Calculated properties

Formula  Space group  Case  Method  Remark  Result
sodium lithium technetium oxide (Na3LiTc2O6)  C2/m, No. 12  -  r²SCAN  -  electron m* at 6° relative to the a axis 4.5 m_0; electron effective mass along b 5.0 m_0; effective electron mass at 6° to the ab-plane normal 18 m_0
Li2RbBN2  I4/mmm, No. 139  -  r²SCAN  -  E above hull 4 meV/atom; cohesive energy E_c 4.08 eV atom⁻¹; crystal density 3.07 g/cc
copper tantalum vanadium sulfide (Cu6TaVS8)  P-4m2, No. 115  mobile electrons  HSE06 with spin–orbit coupling  -  thermoelectric power at 300 K and a carrier density of 1e+18 cm⁻³ -564 uV/K; thermoelectric power at 300 K and a carrier density of 1e+19 cm⁻³ -368 uV/K; thermoelectric power at 300 K and a carrier density of 1e+20 cm⁻³ -182 uV/K; thermoelectric power at 300 K and a carrier density of 1e+21 cm⁻³ -77 uV/K
InVSbO6  C2/c  -  r2SCAN+U  -  elastic constant C11 331 GPa; elastic constant C12 155 GPa; elastic constant C13 116 GPa; elastic constant C22 302 GPa; elastic constant C23 111 GPa; elastic constant C33 209 GPa
lanthanum palladium aluminum germanide (La2Pd4AlGe3)  P-4m2, No. 115  -  r²SCAN  -  occupation n_5d per La atom 2.1; centre of gravity of the occupied La 5d states with respect to the Fermi energy -2.39 eV; occupation n_4f per La atom 0.2; centre of gravity of the occupied La 4f states with respect to the Fermi energy -1.98 eV; occupation n_4d per Pd atom 9.2; centre of gravity of the occupied Pd 4d states with respect to the Fermi energy -3.62 eV
intermetallic Ti4MnBe3  P4/mmm, No. 123  -  r²SCAN  -  real dielectric function ε_1(633 nm) 13; imaginary permittivity ε″ at 633 nm 28
NpK2GeSe4  P2/m, No. 10  -  r2SCAN+rVV10  -  Np-projected spin moment magnitude from a calculation with spin-orbit coupling 2.91 Bohr magnetons
titanium molybdenum carbide (Ti2Mo2C3)  C2/m, No. 12  -  r²SCAN  -  colour parameter L* 77; CIE a* 0.00; CIELAB yellow-blue coordinate b* 4; colour coordinate C* (CIELAB) 4
intermetallic CaScZn4  Pmmm, No. 47  -  r²SCAN  -  average Ca Bader charge 1.32 e; average Sc Bader charge 1.53 e; average Zn Bader charge -0.71 e
Hf2Si(001) covered by TiC(100)  -  -  r2SCAN+rVV10  -  work of separation (WoS) 3.40 J m⁻²; shortest film–substrate distance 2.31 Å; contact potential difference V_CPD 0.237 eV
NH4Sm(C2O4)(SO4)·H2O  P2_1/c, No. 14  -  HSE06  4f levels left out  theoretical E_g^dir 5.24 eV
Ni2Ag2Sn3  Amm2  -  HSE06  -  density of electronic states g(E) within roughly 0.2 eV on either side of the Fermi level 0.403 states/eV per atom